DFT results

With r2SCAN + spin-orbit coupling, we obtain for ordered GeTe0.5Se0.5 in R3m (remark: The undoped crystal's own electrons and holes change the coefficient by 10 μV/K or more up to 10¹⁸ per cm³ at 300 K, up to 10¹⁹ at 600 K and up to 10²⁰ at 900 K, and the second set's often at heavier doping and lower temperature too. Those values, of which some even have their sign reversed, hang on the gap, and on giving electrons and holes the same relaxation time. r2SCAN usually makes a gap too narrow. HSE06 gives these bands a gap of 0.30 eV) an undoped Seebeck coefficient at room temperature in the density-of-states scattering model of -42 μV K⁻¹, an undoped Seebeck coefficient at 600 K in the density-of-states scattering model of 2 μV K⁻¹ and an undoped Seebeck coefficient at 900 K in the density-of-states scattering model of -1 μV K⁻¹. Calculations on NaCuTe in P4/nmm with r2SCAN + spin-orbit coupling yield an undoped Seebeck coefficient at 600 K in the density-of-states scattering model of -893 μV K⁻¹ and an undoped Seebeck coefficient at 900 K in the density-of-states scattering model of -603 μV K⁻¹. Calculations on ordered Cd0.5Zn0.5Te0.5Se0.5 in Cc with HSE06 + spin-orbit coupling yield an undoped Seebeck coefficient at 900 K in the density-of-states scattering model of -900 μV K⁻¹. With HSE06 + spin-orbit coupling, we obtain for Sr3Al2Si2 in Immm an undoped Seebeck coefficient at room temperature in the density-of-states scattering model of -11 μV K⁻¹ and an undoped Seebeck coefficient at 600 K in the density-of-states scattering model of -6 μV K⁻¹. With HSE06 + spin-orbit coupling, we obtain for SrZrN2 in R-3m an undoped Seebeck coefficient at 600 K in the density-of-states scattering model of -378 μV K⁻¹ and an undoped Seebeck coefficient at 900 K in the density-of-states scattering model of -365 μV K⁻¹. Calculations on Y3GaC in Pm-3m with r2SCAN + spin-orbit coupling (remark: The undoped crystal's own electrons and holes change the coefficient by 10 μV/K or more up to 10²⁰ per cm³ at 300 K, up to 10²⁰ at 600 K and up to 10²¹ at 900 K, and the second set's often at heavier doping and lower temperature too. Those values, of which some even have their sign reversed, hang on the overlap, and on giving electrons and holes the same relaxation time. r2SCAN can close a real gap. HSE06 gives these bands no gap) yield an undoped Seebeck coefficient at room temperature in the density-of-states scattering model of 11 μV K⁻¹, an undoped Seebeck coefficient at 600 K in the density-of-states scattering model of -4 μV K⁻¹ and an undoped Seebeck coefficient at 900 K in the density-of-states scattering model of -23 μV K⁻¹. With r2SCAN + spin-orbit coupling, we obtain for Ba6Ge2NF in P21/c (remark: The undoped crystal's own electrons and holes change the coefficient by 10 μV/K or more up to 10¹⁸ per cm³ at 600 K and up to 10¹⁹ at 900 K, and the second set's often at heavier doping and lower temperature too. Those values hang on the gap, and on giving electrons and holes the same relaxation time. r2SCAN usually makes a gap too narrow. HSE06 gives these bands a gap of 0.78 eV) an undoped Seebeck coefficient at room temperature in the density-of-states scattering model of -852 μV K⁻¹, an undoped Seebeck coefficient at 600 K in the density-of-states scattering model of -438 μV K⁻¹ and an undoped Seebeck coefficient at 900 K in the density-of-states scattering model of -283 μV K⁻¹. Calculations on ZnO in P63mc with r2SCAN + spin-orbit coupling (remark: The undoped crystal's own electrons and holes change the coefficient by 10 μV/K or more up to 10¹⁸ per cm³ at 900 K, and the second set's often at heavier doping and lower temperature too. Those values hang on the gap, and on giving electrons and holes the same relaxation time. r2SCAN usually makes a gap too narrow) yield an undoped Seebeck coefficient at 600 K in the density-of-states scattering model of -931 μV K⁻¹ and an undoped Seebeck coefficient at 900 K in the density-of-states scattering model of -608 μV K⁻¹. With HSE06 + spin-orbit coupling, we obtain for LaInS3 in Pnma an undoped Seebeck coefficient at 900 K in the density-of-states scattering model of -861 μV K⁻¹. Calculations on HgP2 in P63/mmc with r2SCAN + spin-orbit coupling (remark: The undoped crystal's own electrons and holes change the coefficient by 10 μV/K or more up to 10¹⁹ per cm³ at 600 K and up to 10²⁰ at 900 K, and the second set's often at heavier doping and lower temperature too. Those values, of which some even have their sign reversed, hang on the gap, and on giving electrons and holes the same relaxation time. r2SCAN usually makes a gap too narrow. HSE06 gives these bands a gap of 0.27 eV) yield an undoped Seebeck coefficient at room temperature in the density-of-states scattering model of 420 μV K⁻¹, an undoped Seebeck coefficient at 600 K in the density-of-states scattering model of 192 μV K⁻¹ and an undoped Seebeck coefficient at 900 K in the density-of-states scattering model of 74 μV K⁻¹. Calculations on LaCuW2O8 in P-1 with r2SCAN + spin-orbit coupling (remark: The undoped crystal's own electrons and holes change the coefficient by 10 μV/K or more up to 10¹⁸ per cm³ at 900 K, and the second set's often at heavier doping and lower temperature too. Those values hang on the gap, and on giving electrons and holes the same relaxation time. r2SCAN usually makes a gap too narrow. HSE06 gives these bands a gap of 2.64 eV) yield an undoped Seebeck coefficient at 900 K in the density-of-states scattering model of -37 μV K⁻¹. Calculations on In6Se7 in P21/m with r2SCAN + spin-orbit coupling (remark: The undoped crystal's own electrons and holes change the coefficient by 10 μV/K or more up to 10¹⁹ per cm³ at 300 K, up to 10¹⁹ at 600 K and up to 10²⁰ at 900 K, and the second set's often at heavier doping and lower temperature too. Those values, of which some even have their sign reversed, hang on the gap, and on giving electrons and holes the same relaxation time. r2SCAN usually makes a gap too narrow. HSE06 gives these bands a gap of 0.30 eV) yield an undoped Seebeck coefficient at room temperature in the density-of-states scattering model of -56 μV K⁻¹, an undoped Seebeck coefficient at 600 K in the density-of-states scattering model of -46 μV K⁻¹ and an undoped Seebeck coefficient at 900 K in the density-of-states scattering model of -39 μV K⁻¹. With HSE06 + spin-orbit coupling, we obtain for CaZnSbF in P4/nmm an undoped Seebeck coefficient at 600 K in the density-of-states scattering model of -555 μV K⁻¹ and an undoped Seebeck coefficient at 900 K in the density-of-states scattering model of -403 μV K⁻¹. With HSE06 + spin-orbit coupling, we obtain for SrIn2P2 in R-3m an undoped Seebeck coefficient at 600 K in the density-of-states scattering model of -631 μV K⁻¹ and an undoped Seebeck coefficient at 900 K in the density-of-states scattering model of -344 μV K⁻¹. With HSE06 + spin-orbit coupling, we obtain for RhSi3P3 in P21 an undoped Seebeck coefficient at 900 K in the density-of-states scattering model of -2 μV K⁻¹. Calculations on CdAlBiTe in R3m with r2SCAN + spin-orbit coupling (remark: The undoped crystal's own electrons and holes change the coefficient by 10 μV/K or more up to 10¹⁸ per cm³ at 300 K, up to 10¹⁹ at 600 K and up to 10¹⁹ at 900 K, and the second set's often at heavier doping and lower temperature too. Those values, of which some even have their sign reversed, hang on the gap, and on giving electrons and holes the same relaxation time. r2SCAN can close a real gap. HSE06 gives these bands a gap of 0.08 eV) yield an undoped Seebeck coefficient at 600 K in the density-of-states scattering model of -54 μV K⁻¹ and an undoped Seebeck coefficient at 900 K in the density-of-states scattering model of -36 μV K⁻¹.